Computed values

## Ba1 Ca1 O4 (space group P$\bar{1}$)
r²SCAN results
stiffness coefficient c$_{44}$: 35.4 GPa
stiffness coefficient c$_{55}$: 34.5 GPa
stiffness coefficient c$_{66}$: 50.7 GPa
stiffness coefficient c$_{14}$: -4.2 GPa
stiffness coefficient c$_{15}$: -0.9 GPa
stiffness coefficient c$_{16}$: -7.9 GPa

## B3 Cr1 Nb1 (space group Cmcm)
r²SCAN results
stiffness coefficient c$_{11}$: 459 GPa
stiffness coefficient c$_{12}$: 132 GPa
stiffness coefficient c$_{13}$: 129 GPa
stiffness coefficient c$_{22}$: 544 GPa
stiffness coefficient c$_{23}$: 69.8 GPa
stiffness coefficient c$_{33}$: 585 GPa

## zirconium(II) bromide (space group P$\bar{1}$)
r2SCAN+rVV10 results
stiffness coefficient c$_{44}$: 18.5 GPa
stiffness coefficient c$_{55}$: 19.8 GPa
stiffness coefficient c$_{66}$: 19.9 GPa
stiffness coefficient c$_{14}$: -0.5 GPa
stiffness coefficient c$_{15}$: -3.8 GPa
stiffness coefficient c$_{16}$: -1.2 GPa

## Ag4 Ga4 La3 (space group Immm)
r²SCAN results
stiffness coefficient c$_{11}$: 68.8 GPa
stiffness coefficient c$_{12}$: 50.5 GPa
stiffness coefficient c$_{13}$: 71.2 GPa
stiffness coefficient c$_{22}$: 129 GPa
stiffness coefficient c$_{23}$: 54.6 GPa
stiffness coefficient c$_{33}$: 117 GPa

## lithium metatantalate (space group R3m)
r²SCAN results
stiffness coefficient c$_{11}$: 288 GPa
stiffness coefficient c$_{12}$: 141 GPa
stiffness coefficient c$_{13}$: 112 GPa
stiffness coefficient c$_{33}$: 246 GPa
stiffness coefficient c$_{44}$: 35.7 GPa
stiffness coefficient c$_{14}$: 8.0 GPa

## S6 Ta2 V1 (space group C2/m)
r2SCAN+rVV10 results
stiffness coefficient c$_{46}$: 26.6 GPa

## LaMgAu4Zn2 (space group R-3m)
r²SCAN results
stiffness coefficient c$_{11}$: 150 GPa
stiffness coefficient c$_{12}$: 76.3 GPa
stiffness coefficient c$_{13}$: 68.0 GPa
stiffness coefficient c$_{33}$: 113 GPa
stiffness coefficient c$_{44}$: 27.7 GPa
stiffness coefficient c$_{14}$: -14.9 GPa

## C$_{15}$H$_{8}$ClFO$_{2}$ (space group P$\bar{1}$)
r2SCAN+rVV10 results
stiffness coefficient c$_{44}$: 7.7 GPa
stiffness coefficient c$_{55}$: 4.5 GPa
stiffness coefficient c$_{66}$: 2.8 GPa
stiffness coefficient c$_{14}$: -0.1 GPa
stiffness coefficient c$_{15}$: -0.5 GPa
stiffness coefficient c$_{16}$: 1.6 GPa